Simulation summary

Compound	Symmetry	System	Functional	Remark	Result
Ba4IrSn	C2/c	-	DFT-r2SCAN	-	resistivity × MFP, worst axis 93.8 ×10⁻¹⁶ Ω m²; degree of transport spin polarisation 13 %
Ta6NbRu3	P21/m	-	DFT-r2SCAN	-	electron occupation of the 5d subshell per tantalum atom 3.9; centre of gravity of the occupied Ta 5d states with respect to the Fermi energy -2.65 eV; electron occupation of the 4d subshell per niobium atom 4.4; centre of gravity of the occupied Nb 4d states with respect to the Fermi energy -2.11 eV; electron occupation of the 4d subshell per ruthenium atom 7.3; centre of gravity of the occupied Ru 4d states with respect to the Fermi energy -3.33 eV
Ti2Rh2SbAs	Pm	-	r2SCAN shifted to the HSE06 gap	-	calculated absorption edge offset above Eg 0.60 eV; photon energy hν at the 10 per micron onset of direct absorption 2.52 eV; optical absorption coefficient for vertical transitions at a wavelength of 589 nm 1.0 per μm; η_max of an ideal 0.5 μm thick solar cell (direct transitions only) 15.4 %
YCd2AsO6	R3	-	DFT-r2SCAN	-	lowest optical phonon frequency at Γ (imaginary shown as negative) 80.45 cm⁻¹; mean high-frequency relative permittivity 4.316; n∞ (orientational average) 2.077; linear birefringence (e-ray index minus o-ray index) -0.055
SrMgAg2Al2	P-3m1	-	DFT-r2SCAN	-	V/N 22.5 Å³ per atom
BaPbO3	Imma	-	r2SCAN + SOC	The undoped crystal's own electrons and holes change the coefficient by 10 μV/K or more up to 10¹⁸ per cm³ at 300 K, up to 10²⁰ at 600 K and up to 10²⁰ at 900 K, and the second set's often at heavier doping and lower temperature too. Those values, of which some even have their sign reversed, hang on the gap, and on giving electrons and holes the same relaxation time. r2SCAN usually makes a gap too narrow. HSE06 gives these bands a gap of 0.49 eV	300 K intrinsic carrier concentration 1.7e+17 per cm³; 600 K intrinsic carrier concentration 7.4e+18 per cm³; 900 K intrinsic carrier concentration 3.4e+19 per cm³
bismuth trifluoride	P-3c1	-	DFT-r2SCAN	-	main component Vzz of the EFG tensor at Bi 6.86 ×10²¹ V/m²; Bi quadrupolar asymmetry parameter ηQ 0.65; Bi quadrupolar coupling constant CQ (absolute value) 70.0 MHz; maximum bismuth nuclear quadrupole resonance (NQR) frequency 11.2 MHz
CaSeO4	I41/a	Co on Ca's site, in equilibrium with the phases into which the crystal would decompose	r2SCAN with HSE06 band edges	further charges may be stable	defect formation energy of the -3 charge state for EF at the valence band edge 15.94 eV
Cu3InAlBi3	P-1	no spin	r2SCAN+rVV10	-	ΔEf -0.07 eV atom⁻¹
Sr2In7Sn	P-4m2	-	DFT-r2SCAN	-	interband contribution to ε2 at 0.5 eV 34; interband contribution to ε2 at 0.75 eV 31; interband contribution to ε2 at 1 eV 25; interband contribution to ε2 at 1.25 eV 23; interband contribution to ε2 at 1.5 eV 28; interband contribution to ε2 at 2 eV 25
MnP-type molybdenum monoarsenide	-	-	DFT-r2SCAN	-	ωp (E ∥ a) 3.4 eV; ωp (E ∥ b) 3.3 eV; plasma frequency ωp along c 2.4 eV
V6WAl2	P-31m	-	DFT-r2SCAN	-	calculated band gap 0.00 eV